GGA-PBE predicts that Mn3NaO6 (#12) has a total magnetic moment per atom of 1.00 Bohr magnetons per atom.

r²SCAN+rVV10 gives GaYI (#164) a total magnetic moment per atom of 0.00 Bohr magnetons per atom.

PET-OMat-S+D3(BJ) (machine-learned potential) predicts that AlGa2BN4 (#111) (+2.25% biaxial (001) strain at constant perpendicular cell length) has a strain energy Es of 14.74 meV atom⁻¹ and an average in-plane stress (σxx + σyy)/2 (tensile > 0) of 10.35 GPa.

r²SCAN predicts that K3Sb2(NO3)2F7 (C2/m) has a total magnetic moment per atom of 0.00 Bohr magnetons per atom.